Measurements on CdGeP2 (I-42d) find a linear thermal expansion coefficient of 3.2 10⁻⁶/K (300 K) and a standard entropy of 135.6 J/(mol K). At the GGA-PBEsol level, chalcopyrite CdGeP₂ (space group I-42d, no. 122) shows an orientation-averaged linear thermal expansion coefficient αL(300 K) of 5.010 ×10⁻⁶ K⁻¹, a mode-averaged Grüneisen parameter at room temperature of 0.663, a Cp(300 K) of 89.40 J/(mol K) and an absolute entropy at 298.15 K of 121.72 J/(mol K).
At the PBEsol+DMFT level, Ni₂AsSe₂ (space group P6₃/mmc, no. 194) shows a coefficient of the T-linear term in the electronic heat capacity of 6.680 mJ/(mol K²).
At the r²SCAN level, Er3Ru2Ge3 (space group Cmcm) shows a D(EF) of 0.36 per eV per atom, a band-structure Sommerfeld coefficient γ_band of 6.80 mJ/(mol K²) and a crystallographic density Dx of 9.83 g/cm3.
According to r2SCAN, harmonic, GaAl2N3 (space group Cm) has an upper-to-lower edge frequency ratio of the lowest phonon band gap (r2SCAN, 1 if no gap) of 1.05, a DFT-r2SCAN zero point energy of 91.8 meV atom⁻¹ and a S_vib(298 K, r2SCAN) of 71.4 J/(mol K).